DFT results

Crystal, Space group, System, Functional, Remark, Result
Y2Co15Al2, No. 166, -, r2SCAN, -, volume 12.9 Å³ per atom
La2AgGaSe5, Cmc21, -, r2SCAN+rVV10, -, field gradient Vzz (Ag) 2.15 ×10²¹ V/m²; field gradient's asymmetry (Ag) 0.35; field gradient Vzz (Ga) -1.57 ×10²¹ V/m²; field gradient's asymmetry (Ga) 0.55; quadrupole coupling size (Ga) 6.49 MHz; highest NQR line (Ga) 3.40 MHz
NaS, P-1, on the lattice of NaSe, r2SCAN, -, lowest optical phonon at the zone centre (negative if imaginary) 91.70 cm⁻¹; mean electronic relative permittivity 3.226; long-wavelength refractive index (mean over directions) 1.796
HfTa3Fe8, No. 160, -, r2SCAN, -, site moments (Hf) -0.42 μB
BaAg2SnSe3S, No. 1, -, r2SCAN + spin-orbit coupling, "The undoped crystal's own electrons and holes change the coefficient by 10 μV/K or more up to 10¹⁸ per cm³ at 600 K and up to 10¹⁹ at 900 K, and the second set's often at heavier doping and lower temperature too. Those values hang on the gap, and on giving electrons and holes the same relaxation time. r2SCAN usually makes a gap too narrow. HSE06 gives these bands a gap of 0.98 eV", "undoped conductivity over relaxation time (third, 300 K) 2.6e-05 ×10¹⁸ per Ω m s; undoped conductivity over relaxation time (third, 600 K) 0.010 ×10¹⁸ per Ω m s; undoped conductivity over relaxation time (third, 900 K) 0.096 ×10¹⁸ per Ω m s"
non-crystalline O60Sn20Zn20, -, "substitutional hydrogen on the oxygen site (H_O), averaged over sites, E_F = E_VBM, relative to H2 and O2 molecules", r2SCAN, the same calculation in HSE06 failed its lab check; a learned potential made the glass, formation energy (charge +1) 1.84 eV; formation energy (charge -1) 5.44 eV
(100) Nb2RuB2 surface, No. 128, "top layer Nb, then Nb and 2 B", r2SCAN, -, work function 3.98 eV
NiNbO4, No. 12, -, r2SCAN, -, calculated band gap 0.00 eV